Computed values

crystal; space group; theory; remark; result
NbFe6Ge6; No. 191; PBE; -; conventional cell volume (Z = 1) 177.1 Å³
Mg4Ni3; No. 12; r²SCAN; -; "unit cell volume (14 atoms) 222.0 Å³; volume per atom 15.86 Å³"
ZnPbTe2; No. 123; WC; -; conventional cell volume (Z = 1) 113.8 Å³
Sr2TiRuO6; I4/m; r²SCAN; -; "volume of the unit cell 241.3 Å³; number of formula units Z 2"
Y3In5O12; Ia-3d; r²SCAN; -; "cell volume (Z = 8) 2198 Å³; volume per atom 13.74 Å³"
In2GaAs2Sb; No. 164; PET-MAD-S 1.6 (machine-learned potential); -; "unit cell volume (6 atoms) 139.1 Å³; volume per atom 23.18 Å³"
In2BiSb; No. 115; PBEsol; -; cell volume V (4 atoms) 145.0 Å³
CaAg6Sn2; No. 123; r2SCAN-L; -; "unit cell volume (9 atoms) 196.3 Å³; volume per atom 21.82 Å³"
Pb3SnTe4; No. 65; r2SCANh; -; unit cell volume (Z = 2) 546.1 Å³
LaZnGa2; No. 63; PBEsol; -; volume of the conventional unit cell (16 atoms) 323.0 Å³
NaH2SO4(HSO4); No. 1; r2SCAN+rVV10; -; "cell volume 164.2 Å³; number of atoms in the cell 14"
MnGa2S3O; No. 1; HSE06; -; volume of the conventional unit cell (7 atoms) 139.8 Å³
ZnSiO3; C2/c; r²SCAN; -; "cell volume 214.6 Å³; number of atoms in the cell 20; volume per atom 10.73 Å³"
Nb2Mo4O17; No. 2; r²SCAN; -; volume of the unit cell (Z = 2) 642.2 Å³
ZrTeI; Pmmn; r2SCAN+rVV10; -; "unit cell volume 189.7 Å³; number of atoms in the cell 6; volume per atom 31.62 Å³"
Sr2BeP2; Cmc21; HSE06; -; unit-cell volume (20 atoms) 493.2 Å³
AgAl; Pm; r²SCAN; -; "unit cell volume 131.4 Å³; number of atoms in the cell 8"
KLa16Au24Al7; No. 8; r²SCAN; -; unit cell volume (Z = 2) 2348 Å³
As2SSe2; No. 12; rVV10; -; "volume of the unit cell (Z = 2) 231.7 Å³; volume per atom 23.17 Å³"
Sr2CaSbO6; No. 12; r²SCAN; -; "unit-cell volume 287.2 Å³; number of atoms in the cell 20"
Mn6AgAlC2; P4/mmm; r²SCAN; doubtful; "conventional cell volume 127.3 Å³; number of formula units Z 1"
infinite-layer nickelate GdNiO2; -; HSE06; -; "volume of the unit cell 47.89 Å³; number of formula units Z 1"
Ta2NbPt3Al6; No. 65; HSE06; -; "unit cell volume 370.8 Å³; number of atoms in the cell 24; volume per atom 15.45 Å³"
WOCl3; Cmcm; r2SCAN+rVV10; -; "unit-cell volume 442.0 Å³; number of formula units Z 4"